First-principles data

DFT-PBE run on HoAu3 (space group Pmma) finished: cell volume V = 320.3 Å³, number of formula units Z = 4, volume per atom = 20.02 Å³
DFT-r2SCAN run on Rb2OsO2F4 (space group C2/m) finished: cell volume V (18 atoms) = 294.8 Å³, volume per atom = 16.38 Å³
GAM run on Hf2ZrSiO8 (space group P-42m) finished: cell volume V = 128.4 Å³, number of atoms in the cell = 12
r2SCANh run on Rb2Ra2SO2 (space group C2/m) finished: cell volume V = 452.7 Å³, number of atoms in the cell = 14
r2SCAN+rVV10 run on bixbyite lanthana finished: cell volume V = 1460 Å³, number of formula units Z = 16
DFT-PBE run on R8 Si (space group R-3) finished: cell volume V (hexagonal axes) = 437.1 Å³, number of atoms in the cell = 24
DFT-HSE06 run on BaSnN2 (space group P4/nmm) finished: cell volume V = 141.5 Å³, number of atoms in the cell = 8
PET-OMat-S (machine-learned potential) run on CaNi4GeP2 (space group P4/mmm) finished: cell volume V (Z = 1) = 112.2 Å³, volume per atom = 14.03 Å³
DFT-r2SCAN run on EuCr2B6 (space group Immm) finished: cell volume V (Z = 2) = 167.4 Å³, volume per atom = 9.300 Å³
DFT-PBEsol run on Ag3Au5Al6 (space group Amm2) finished: cell volume V (28 atoms) = 453.4 Å³, volume per atom = 16.19 Å³
HSE06+D3 run on ordered CdI1.25Br0.75 (space group Pm) finished: cell volume V = 416.1 Å³, number of atoms in the cell = 12
DFT (LDA) run on Au3In4 (space group I4/mmm) finished: cell volume V = 284.0 Å³, number of atoms in the cell = 14
rev-vdW-DF2 run on HfMoS3Te (space group P3m1) finished: cell volume V = 127.1 Å³, number of formula units Z = 1
DFT-r2SCAN run on HfAuSi (space group C2/m) finished: cell volume V (Z = 4) = 203.9 Å³
DFT-r2SCAN run on ZnSnO3 (space group R32) finished: cell volume V (hexagonal axes, 30 atoms) = 341.1 Å³
RPBE run on GaAlSb2 (space group P-4m2) finished: cell volume V = 123.6 Å³, number of formula units Z = 1, volume per atom = 30.91 Å³